Calculated properties

Within r2SCAN+rVV10, Ba6In2OF (space group Fm-3m, No. 225) is found to have an energy above hull of 10 meV/atom, a cohesive energy of 3.72 eV/atom, a states at Fermi level of 0.89 per eV per atom, an unenhanced Sommerfeld coefficient of 20.9 mJ/(mol K²) and a density of 5.44 g/cm³.